WMoSe₂S₂ (P-3m1) by r2SCAN+rVV10 => mean on site force constant (W) 412 N/m, mean on site force constant (Mo) 382 N/m, mean on site force constant (Se) 200 N/m, mean on site force constant (S) 215 N/m
Mg2ScCr3S8 (R-3m) by DFT-r2SCAN => mean on site force constant (Mg) 111 N/m, mean on site force constant (Sc) 149 N/m, mean on site force constant (Cr) 180 N/m, mean on site force constant (S) 141 N/m
Y3RuO7 (Amm2) by DFT-r2SCAN => mean on site force constant (Y) 205 N/m, mean on site force constant (Ru) 571 N/m, mean on site force constant (O) 189 N/m
Li₂CrF₆ (P2₁/c) by r2SCAN+U => mean on site force constant (Li) 49 N/m, mean on site force constant (Cr) 612 N/m, mean on site force constant (F) 144 N/m
ZnBeSe2 (P-4m2) by DFT-r2SCAN => mean on site force constant (Zn) 114 N/m, mean on site force constant (Be) 104 N/m, mean on site force constant (Se) 154 N/m
CsCeS₂ (R-3m) by r2SCAN+rVV10 => mean on site force constant (Cs) 33 N/m, mean on site force constant (Ce) 126 N/m, mean on site force constant (S) 76 N/m
BaNd₂ZnO₅ (I4/mcm) by DFT-r2SCAN => mean on site force constant (Ba) 95 N/m, mean on site force constant (Nd) 219 N/m, mean on site force constant (Zn) 204 N/m, mean on site force constant (O) 140 N/m
Sc2V3O8 (P-1) by r2SCAN+U => mean on site force constant (Sc) 239 N/m, mean on site force constant (V) 333 N/m, mean on site force constant (O) 206 N/m
SrPdAs (P63/mmc) by DFT-r2SCAN => mean on site force constant (Sr) 58 N/m, mean on site force constant (Pd) 96 N/m, mean on site force constant (As) 111 N/m
CaRh₆As₄ (P-6m2) by DFT-r2SCAN => mean on site force constant (Ca) 87 N/m, mean on site force constant (Rh) 150 N/m, mean on site force constant (As) 177 N/m
Ag₂SeO₃ (P2₁/c) by DFT-r2SCAN => mean on site force constant (Ag) 51 N/m, mean on site force constant (Se) 500 N/m, mean on site force constant (O) 187 N/m
Mg₂CdSe₃ (Cc) by r2SCAN+rVV10 => mean on site force constant (Mg) 99 N/m, mean on site force constant (Cd) 90 N/m, mean on site force constant (Se) 115 N/m